DFT results

compound, symmetry, method, result
LiMn₂Cr₃O₈, "R3m, no. 160", r2SCAN+U, mean atoms-in-molecules (AIM) basin volume for Li 3.2 Å³; mean atoms-in-molecules (AIM) basin volume for Mn 9.3 Å³; mean atoms-in-molecules (AIM) basin volume for Cr 7.7 Å³; mean atoms-in-molecules (AIM) basin volume for O 12.5 Å³
IrAgGa₄, "Cmmm, no. 65", DFT (r2SCAN), mean atoms-in-molecules (AIM) basin volume for Ir 20.2 Å³; mean atoms-in-molecules (AIM) basin volume for Ag 19.1 Å³; mean atoms-in-molecules (AIM) basin volume for Ga 16.4 Å³
C18H14Cl4N2O6, P-1, r2SCAN+rVV10, mean atoms-in-molecules (AIM) basin volume for C 9.4 Å³; mean atoms-in-molecules (AIM) basin volume for H 3.9 Å³; mean atoms-in-molecules (AIM) basin volume for O 17.8 Å³; mean atoms-in-molecules (AIM) basin volume for N 13.5 Å³; mean atoms-in-molecules (AIM) basin volume for Cl 28.4 Å³
Sc4Rh2PtGa, R-3m, DFT (r2SCAN), mean atoms-in-molecules (AIM) basin volume for Sc 10.5 Å³; mean atoms-in-molecules (AIM) basin volume for Rh 24.6 Å³; mean atoms-in-molecules (AIM) basin volume for Pt 26.1 Å³; mean atoms-in-molecules (AIM) basin volume for Ga 22.0 Å³
Sc6SnSe5, C2/m, DFT (r2SCAN), mean atoms-in-molecules (AIM) basin volume for Sc 11.7 Å³; mean atoms-in-molecules (AIM) basin volume for Sn 35.2 Å³; mean atoms-in-molecules (AIM) basin volume for Se 29.9 Å³
ThP₇, "P2₁2₁2₁, no. 19", DFT (r2SCAN), mean atoms-in-molecules (AIM) basin volume for Th 20.6 Å³; mean atoms-in-molecules (AIM) basin volume for P 18.8 Å³
Rb₃La₂YO₆, "C2/m, no. 12", DFT (r2SCAN), mean atoms-in-molecules (AIM) basin volume for Rb 24.6 Å³; mean atoms-in-molecules (AIM) basin volume for La 19.3 Å³; mean atoms-in-molecules (AIM) basin volume for Y 13.1 Å³; mean atoms-in-molecules (AIM) basin volume for O 16.8 Å³
LaPtZn, "P6̄m2, no. 187", DFT (r2SCAN), mean atoms-in-molecules (AIM) basin volume for La 21.9 Å³; mean atoms-in-molecules (AIM) basin volume for Pt 27.9 Å³; mean atoms-in-molecules (AIM) basin volume for Zn 17.6 Å³
FeAu₂InO₆, "C2/c, no. 15", r2SCAN+U, mean atoms-in-molecules (AIM) basin volume for Fe 8.1 Å³; mean atoms-in-molecules (AIM) basin volume for Au 16.2 Å³; mean atoms-in-molecules (AIM) basin volume for In 12.1 Å³; mean atoms-in-molecules (AIM) basin volume for O 11.4 Å³
Sc₃HfIn, "P2₁/m, no. 11", DFT (r2SCAN), mean atoms-in-molecules (AIM) basin volume for Sc 15.3 Å³; mean atoms-in-molecules (AIM) basin volume for Hf 32.1 Å³; mean atoms-in-molecules (AIM) basin volume for In 36.9 Å³
Ca₂Zn₃Ga₅, "Ibam, no. 72", DFT (r2SCAN), mean atoms-in-molecules (AIM) basin volume for Ca 14.4 Å³; mean atoms-in-molecules (AIM) basin volume for Zn 18.6 Å³; mean atoms-in-molecules (AIM) basin volume for Ga 20.8 Å³
MnCu₇Al₄, "P1̄, no. 2", DFT (r2SCAN), mean atoms-in-molecules (AIM) basin volume for Mn 12.9 Å³; mean atoms-in-molecules (AIM) basin volume for Cu 14.9 Å³; mean atoms-in-molecules (AIM) basin volume for Al 8.8 Å³
La₂ScTaO₇, "Imma, no. 74", DFT (r2SCAN), mean atoms-in-molecules (AIM) basin volume for La 18.0 Å³; mean atoms-in-molecules (AIM) basin volume for Sc 8.6 Å³; mean atoms-in-molecules (AIM) basin volume for Ta 9.1 Å³; mean atoms-in-molecules (AIM) basin volume for O 14.0 Å³
CuP₂, "P2₁/c, no. 14", DFT (r2SCAN), mean atoms-in-molecules (AIM) basin volume for Cu 13.4 Å³; mean atoms-in-molecules (AIM) basin volume for P 17.3 Å³
C₈H₁₀N₄, "P2₁/c, no. 14", r2SCAN+rVV10, mean atoms-in-molecules (AIM) basin volume for C 9.2 Å³; mean atoms-in-molecules (AIM) basin volume for H 4.0 Å³; mean atoms-in-molecules (AIM) basin volume for N 16.1 Å³
La₃Zn₂Ge₄, "C2/m, no. 12", DFT (r2SCAN), mean atoms-in-molecules (AIM) basin volume for La 23.7 Å³; mean atoms-in-molecules (AIM) basin volume for Zn 18.6 Å³; mean atoms-in-molecules (AIM) basin volume for Ge 24.7 Å³
ZrNbAl₄, "F4̄3m, no. 216", DFT (r2SCAN), mean atoms-in-molecules (AIM) basin volume for Zr 15.9 Å³; mean atoms-in-molecules (AIM) basin volume for Nb 19.8 Å³; mean atoms-in-molecules (AIM) basin volume for Al 16.0 Å³
Sr₂Te₂S₅, "P1̄, no. 2", r2SCAN+rVV10, mean atoms-in-molecules (AIM) basin volume for Sr 19.2 Å³; mean atoms-in-molecules (AIM) basin volume for Te 29.1 Å³; mean atoms-in-molecules (AIM) basin volume for S 30.0 Å³
Sc2Fe5C4, Fmmm, DFT (r2SCAN), mean atoms-in-molecules (AIM) basin volume for Sc 10.5 Å³; mean atoms-in-molecules (AIM) basin volume for Fe 10.2 Å³; mean atoms-in-molecules (AIM) basin volume for C 10.1 Å³
YScCSe, "P3̄m1, no. 164", DFT (r2SCAN), mean atoms-in-molecules (AIM) basin volume for Y 14.3 Å³; mean atoms-in-molecules (AIM) basin volume for Sc 10.4 Å³; mean atoms-in-molecules (AIM) basin volume for C 20.2 Å³; mean atoms-in-molecules (AIM) basin volume for Se 28.4 Å³
Ni₂AsS₂, "P6₃/mmc, no. 194", r2SCAN+rVV10, mean atoms-in-molecules (AIM) basin volume for Ni 10.1 Å³; mean atoms-in-molecules (AIM) basin volume for As 15.6 Å³; mean atoms-in-molecules (AIM) basin volume for S 19.9 Å³
HfPd₁₄In, "P4/mmm, no. 123", DFT (r2SCAN), mean atoms-in-molecules (AIM) basin volume for Hf 12.1 Å³; mean atoms-in-molecules (AIM) basin volume for Pd 15.8 Å³; mean atoms-in-molecules (AIM) basin volume for In 14.1 Å³
UMoO₅, "Pcca, no. 54", r2SCAN+U, mean atoms-in-molecules (AIM) basin volume for U 15.1 Å³; mean atoms-in-molecules (AIM) basin volume for Mo 10.1 Å³; mean atoms-in-molecules (AIM) basin volume for O 14.5 Å³
FrCeAgTe3, P21/m, r2SCAN+rVV10, mean atoms-in-molecules (AIM) basin volume for Fr 44.2 Å³; mean atoms-in-molecules (AIM) basin volume for Ag 22.5 Å³; mean atoms-in-molecules (AIM) basin volume for Ce 21.2 Å³; mean atoms-in-molecules (AIM) basin volume for Te 45.8 Å³